Within optB86b-vdW, monoclinic Ti3Nb3W2O16 (space group C2, No. 5) is found to have a volume of the conventional unit cell of 539.0 Å³, a number of atoms in the cell of 48 and a volume per atom of 11.23 Å³.
CaMg14W (space group P-6m2) was studied in LDA, where its unit cell volume (Z = 1) equals 339.8 Å³.
monoclinic Cu2ZnSiTe2S2 (space group C2, No. 5) was studied in r²SCAN+rVV10, where its volume of the conventional unit cell equals 345.4 Å³ and its number of atoms in the cell equals 16.
alpha-AgSbS2 (space group C2/c) was studied in r²SCAN+rVV10, where its volume of the conventional unit cell equals 743.7 Å³ and its number of formula units Z equals 8.
Within r2SCAN, monoclinic GeNb16V15O80 (space group Cm, No. 8) is found to have a volume of the conventional unit cell (224 atoms) of 3694 Å³.
Within PET-MAD-S 1.6 (machine-learned potential), wurtzite zinc sulfide (space group P6_3mc, No. 186) is found to have a unit cell volume of 78.44 Å³, a number of atoms in the cell of 4 and a volume per atom of 19.61 Å³.
orthorhombic ScSI (space group Pmmn, No. 59) was studied in HSE06, where its unit cell volume (6 atoms) equals 196.7 Å³ and its volume per atom equals 32.79 Å³.
Within r2SCAN, trigonal InGaAlSb3 (space group P3m1, No. 156) is found to have a unit cell volume of 187.0 Å³, a number of formula units Z of 1 and a volume per atom of 31.17 Å³.
Hf2VCr2N5 (space group R3m) was studied in MACE-MPA-0 (machine-learned potential), where its cell volume V (hexagonal axes, Z = 3) equals 291.9 Å³ and its volume per atom equals 9.729 Å³.
Within PBE, rhombohedral InGa4N5 (space group R3m, No. 160) is found to have a volume of the conventional unit cell (hexagonal axes) of 378.1 Å³, a number of atoms in the cell of 30 and a volume per atom of 12.60 Å³.
Within r2SCAN, hexagonal Na3Ca3Sb2Bi (space group P-62m, No. 189) is found to have a volume of the conventional unit cell of 264.9 Å³, a number of atoms in the cell of 9 and a volume per atom of 29.43 Å³.
monoclinic TaNbV2O10 (space group Pm, No. 6) was studied in PBE, where its unit cell volume equals 188.1 Å³ and its number of formula units Z equals 1.
Within r²SCAN+rVV10, hexagonal Ba2CaBr3Cl3 (space group P-62m, No. 189) is found to have a unit cell volume of 258.7 Å³ and a number of formula units Z of 1.
ThPtAl6 (space group P4/mmm) was studied in r2SCAN, where its volume of the unit cell equals 152.2 Å³ and its number of formula units Z equals 1.
Within LDA, K2Te5 (space group C2/m) is found to have a volume of the unit cell (14 atoms) of 476.7 Å³ and a volume per atom of 34.05 Å³.
monoclinic CoNi7Si8 (space group Pm, No. 6) was studied in r2SCAN, where its cell volume equals 189.6 Å³ and its number of formula units Z equals 1.
Within r2SCAN, hexagonal NaS (sodium disulfide) (space group P-6m2, No. 187) is found to have a unit-cell volume (4 atoms) of 89.59 Å³ and a volume per atom of 22.40 Å³.
Within MACE-MPA-0 (machine-learned potential), trigonal CdHgSSe (space group P3m1, No. 156) is found to have a cell volume of 114.5 Å³ and a number of formula units Z of 1.
perovskite lanthanum lutetium oxide was studied in r2SCAN, where its unit-cell volume (20 atoms) equals 292.8 Å³.
Within r2SCAN, Nb6ZnTe (space group Pm-3) is found to have a unit cell volume (Z = 1) of 141.9 Å³.
cubic CaAl3 (space group Fm-3m, No. 225) was studied in MS-B86bl, where its unit cell volume (Z = 4) equals 334.1 Å³ and its volume per atom equals 20.88 Å³.
rhombohedral PtAu (space group R-3m, No. 166) was studied in SG4, where its volume of the conventional unit cell (hexagonal axes, 6 atoms) equals 95.17 Å³.
monoclinic MgInAl10 (space group C2/m, No. 12) was studied in MACE-MPA-0 (machine-learned potential), where its cell volume V equals 423.2 Å³ and its number of formula units Z equals 2.
Within EAM (force field), fluorite-type platinum dialuminide is found to have a unit cell volume (Z = 4) of 202.7 Å³.
Within MACE-MPA-0 (machine-learned potential), FeCo4Pd6Cu (space group Pmm2) is found to have a cell volume (Z = 1) of 163.3 Å³ and a volume per atom of 13.61 Å³.
tetragonal Si2BAsO8 (space group P-4, No. 81) was studied in r2SCAN, where its unit-cell volume (12 atoms) equals 153.6 Å³ and its volume per atom equals 12.80 Å³.
orthorhombic HfIrZn (space group Cmcm, No. 63) was studied in r2SCAN, where its unit-cell volume equals 200.6 Å³ and its number of atoms in the cell equals 12.
trigonal CeAl2Ge2 (space group P-3m1, No. 164) was studied in r²SCAN+rVV10, where its cell volume equals 108.9 Å³, its number of atoms in the cell equals 5 and its volume per atom equals 21.78 Å³.
orthorhombic NaCaTa2O6 (space group Cmmm, No. 65) was studied in r²SCAN+rVV10, where its conventional cell volume (20 atoms) equals 240.0 Å³.
Within r2SCAN, monoclinic Y4N2STeSe (space group Cm, No. 8) is found to have a cell volume V of 417.8 Å³, a number of formula units Z of 2 and a volume per atom of 23.21 Å³.
Within PET-MAD-S 1.6 (machine-learned potential), trigonal Ca2Au2AsBi (space group P3m1, No. 156) is found to have a volume of the unit cell of 147.2 Å³, a number of formula units Z of 1 and a volume per atom of 24.53 Å³.
CoPt6Ni (space group P4/mmm) was studied in r2SCAN, where its unit cell volume equals 115.0 Å³ and its number of formula units Z equals 1.